Calculated properties

When orthorhombic BaCa2Pt2 (space group Cmc2_1, no. 36) is calculated with r²SCAN, the energy above hull (E_hull) is 51 meV per atom, the cohesive energy Ec is 4.34 eV atom⁻¹, the D(EF) is 0.29 per eV per atom, the band value of the electronic specific heat coefficient is 3.40 mJ/(mol K²), the ρ_calc is 7.16 g cm⁻³ and the E_form (SOC) is -0.778 eV atom⁻¹.

We ran r²SCAN on hexagonal LaIr2Zn3 (space group P6/mmm, no. 191) and found that its energy above hull (E_hull) is 0.0 meV per atom, its cohesive energy Ec is 4.34 eV atom⁻¹, its D(EF) is 0.39 per eV per atom, its band value of the electronic specific heat coefficient is 5.46 mJ/(mol K²), its ρ_calc is 11.25 g cm⁻³ and its E_form (SOC) is -0.555 eV atom⁻¹.

When tetragonal VNi2Al5 (space group I4/mmm, no. 139) is calculated with r²SCAN, the energy above hull (E_hull) is 51 meV per atom, the cohesive energy Ec is 4.46 eV atom⁻¹, the D(EF) is 0.36 per eV per atom, the band value of the electronic specific heat coefficient is 6.72 mJ/(mol K²) and the ρ_calc is 4.76 g cm⁻³.

We ran r²SCAN on trigonal Ba3BiRh2O9 (space group P-3m1, no. 164) and found that its energy above hull (E_hull) is 48 meV per atom, its cohesive energy Ec is 4.85 eV atom⁻¹, its D(EF) is 0.23 per eV per atom, its band value of the electronic specific heat coefficient is 8.2 mJ/(mol K²), its ρ_calc is 7.54 g cm⁻³ and its E_form (SOC) is -1.828 eV atom⁻¹.

We ran r²SCAN on tetragonal Zr3Fe2Ir (space group P4/mmm, no. 123) and found that its energy above hull (E_hull) is 128 meV per atom, its cohesive energy Ec is 5.94 eV atom⁻¹, its D(EF) is 0.61 per eV per atom, its band value of the electronic specific heat coefficient is 8.58 mJ/(mol K²), its ρ_calc is 9.45 g cm⁻³ and its E_form (SOC) is -0.352 eV atom⁻¹.

When YCuSn (space group P63mc) is calculated with r²SCAN, the energy above hull (E_hull) is 8 meV per atom, the cohesive energy Ec is 4.43 eV atom⁻¹, the D(EF) is 0.12 per eV per atom, the band value of the electronic specific heat coefficient is 0.84 mJ/(mol K²), the ρ_calc is 6.98 g cm⁻³ and the E_form (SOC) is -0.675 eV atom⁻¹.

We ran r²SCAN on Sr2PtAuAl4 (space group Amm2) and found that its energy above hull (E_hull) is 19 meV per atom, its cohesive energy Ec is 4.12 eV atom⁻¹, its D(EF) is 0.43 per eV per atom, its band value of the electronic specific heat coefficient is 8.08 mJ/(mol K²), its ρ_calc is 6.18 g cm⁻³ and its E_form (SOC) is -0.743 eV atom⁻¹.

When orthorhombic Sr2AgSn3 (space group Fmmm, no. 69) is calculated with r²SCAN, the energy above hull (E_hull) is 12 meV per atom, the cohesive energy Ec is 3.29 eV atom⁻¹, the D(EF) is 0.24 per eV per atom, the band value of the electronic specific heat coefficient is 3.48 mJ/(mol K²), the ρ_calc is 5.71 g cm⁻³ and the E_form (SOC) is -0.581 eV atom⁻¹.

We ran r2SCAN+rVV10 on La2PtP (space group R-3m) and found that its energy above hull (E_hull) is 122 meV per atom, its cohesive energy Ec is 5.94 eV atom⁻¹, its D(EF) is 0.73 per eV per atom, its band value of the electronic specific heat coefficient is 6.92 mJ/(mol K²), its ρ_calc is 7.72 g cm⁻³ and its E_form (SOC) is -1.375 eV atom⁻¹.

When rhombohedral Ba8Ni3Si43 (space group R32, no. 155) is calculated with r²SCAN, the energy above hull (E_hull) is 11 meV per atom, the cohesive energy Ec is 4.53 eV atom⁻¹, the D(EF) is 0.21 per eV per atom, the band value of the electronic specific heat coefficient is 27.0 mJ/(mol K²) and the ρ_calc is 3.76 g cm⁻³.

We ran r²SCAN on Ti2RuPd (space group P4/mmm) and found that its energy above hull (E_hull) is 62 meV per atom, its cohesive energy Ec is 5.58 eV atom⁻¹, its D(EF) is 0.98 per eV per atom, its band value of the electronic specific heat coefficient is 9.28 mJ/(mol K²) and its ρ_calc is 8.38 g cm⁻³.

We ran r²SCAN on YRh2Ga (space group Fm-3m) and found that its energy above hull (E_hull) is 59 meV per atom, its cohesive energy Ec is 5.29 eV atom⁻¹, its D(EF) is 0.16 per eV per atom, its band value of the electronic specific heat coefficient is 1.48 mJ/(mol K²) and its ρ_calc is 9.19 g cm⁻³.

We ran r²SCAN on orthorhombic MnPt2 (space group Cmcm, no. 63) and found that its energy above hull (E_hull) is 34 meV per atom, its cohesive energy Ec is 5.43 eV atom⁻¹, its D(EF) is 0.62 per eV per atom, its band value of the electronic specific heat coefficient is 4.38 mJ/(mol K²), its ρ_calc is 16.46 g cm⁻³ and its E_form (SOC) is -0.542 eV atom⁻¹.

We ran r²SCAN on tetragonal Zr2CoRu (space group P4/mmm, no. 123) and found that its energy above hull (E_hull) is 11 meV per atom, its cohesive energy Ec is 6.11 eV atom⁻¹, its D(EF) is 0.46 per eV per atom, its band value of the electronic specific heat coefficient is 4.36 mJ/(mol K²) and its ρ_calc is 8.39 g cm⁻³.

We ran r²SCAN on Hf2CoSi2 (space group C2/m) and found that its energy above hull (E_hull) is 0.0 meV per atom, its cohesive energy Ec is 6.20 eV atom⁻¹, its D(EF) is 0.33 per eV per atom, its band value of the electronic specific heat coefficient is 3.90 mJ/(mol K²), its ρ_calc is 10.16 g cm⁻³ and its E_form (SOC) is -0.844 eV atom⁻¹.

When orthorhombic Fe5Ir7 (space group Cmmm, no. 65) is calculated with r²SCAN, the energy above hull (E_hull) is 112 meV per atom, the cohesive energy Ec is 6.16 eV atom⁻¹, the D(EF) is 0.71 per eV per atom, the band value of the electronic specific heat coefficient is 20.0 mJ/(mol K²), the ρ_calc is 16.78 g cm⁻³ and the E_form (SOC) is -0.061 eV atom⁻¹.